DFT results

Within r2SCAN+U, CuMg2IrO6 (P21/c) is found to have a volume of 10.4 Å³ per atom.

Na2CaUTe4 (P2/m) was studied in r2SCAN+rVV10, where its nearest neighbours (U–Te) equals 3.04 Å, its nearest neighbours (Ca–Te) equals 3.15 Å and its nearest neighbours (Na–Te) equals 3.17 Å.

Mg5AuZn2 (I4/mcm, #140) was studied in r²SCAN, where its plasma frequency equals 5.20 eV, its rms Fermi velocity equals 8.80 ×10⁵ m/s, its resistivity times mean free path equals 16.8 ×10⁻¹⁶ Ω m², its lowest plasma frequency equals 5.15 eV, its highest plasma frequency equals 5.29 eV and its resistivity times mean free path along best axis equals 16.1 ×10⁻¹⁶ Ω m².

Ge2OF5 (C2/m, #12) was studied in r²SCAN, where its gap slope with pressure equals -25.1 meV/GPa, its theoretical gap slope with log volume equals 1.97 eV and its hydrostatic bulk modulus equals 78.4 GPa.